Calculated properties

Y3AuZn2 (P4/mmm)
functional: PET-OMat-S (machine-learned potential)
unit-cell volume (6 atoms): 138.0 Å³
volume per atom: 23.00 Å³

rhombohedral Y$_{2}$Mn$_{5}$Co$_{12}$ intermetallic (R$\bar{3}$m, no. 166)
functional: r²SCAN
volume of the unit cell (hexagonal axes): 768.9 Å³
number of atoms in the cell: 57

hexagonal magnesium rhodium platinum germanide (Mg$_{4}$RhPtGe$_{2}$) (P$\bar{6}$m2, no. 187)
functional: r²SCAN
volume of the unit cell: 139.4 Å³
number of formula units Z: 1
volume per atom: 17.43 Å³

tetragonal zirconium nickel zinc silicide (ZrNiZnSi$_{2}$) (I$\bar{4}$m2, no. 119)
functional: AM05
unit cell volume: 141.4 Å³
number of atoms in the cell: 10